Calculated properties

r2SCAN+SOC run on AgZn2BaSi (I4mm) finished: cell volume V (Z = 2) = 216.6 Å³, volume per atom = 21.66 Å³
SevenNet-l3i5 (machine-learned potential) run on PtTiSi (Pnma) finished: conventional cell volume = 180.0 Å³, number of formula units Z = 4
HSE06+D3 run on Pd2Si (P-62m) finished: cell volume = 120.4 Å³, number of formula units Z = 3
PBEsol run on MgAgAs-type PdErSb finished: conventional cell volume (Z = 4) = 276.1 Å³
HSE06 run on LiRb2PF6 (Fm-3m) finished: conventional cell volume = 578.8 Å³, number of atoms in the cell = 40
r2SCAN+rVV10 run on ScHgCsS3 (P21/m) finished: volume of the conventional unit cell (12 atoms) = 337.3 Å³, volume per atom = 28.11 Å³
optB88-vdW run on Hf2Rb2O5 (P4/mmm) finished: cell volume V = 149.4 Å³, number of atoms in the cell = 9, volume per atom = 16.60 Å³
PET-MAD-S 1.6 (machine-learned potential) run on Sn3Pd6SrBa2 (C2/m) finished: cell volume V = 606.2 Å³, number of formula units Z = 2, volume per atom = 25.26 Å³
r2SCAN run on Al2Ca3O6 (R-3) finished: unit-cell volume (hexagonal axes, Z = 9) = 1357 Å³
PBEsol+D3(BJ) run on InGeSb (P3m1) finished: unit-cell volume (Z = 1) = 71.40 Å³, volume per atom = 23.80 Å³
r2SCAN run on Ti9C2O4 (P-3c1) finished: conventional cell volume = 340.5 Å³, number of atoms in the cell = 30
r2SCAN run on ThSbAs (Pnma) finished: cell volume = 324.7 Å³, number of formula units Z = 4